Crystal & Space group & Functional & Remark & Result \\
\hline
enargite (Cu$_{3}$AsS$_{4}$) & - & HSE06 & - & conventional cell volume (16 atoms) 295.4 Å³ \\
Ag$_{2}$SiO$_{3}$ (silver metasilicate) & Cmcm, #63 & r2SCAN+rVV10 & doubtful: it relaxed to a cell whose proportions differ from the given one's by over 8% & conventional cell volume 335.3 Å³; number of formula units Z 4 \\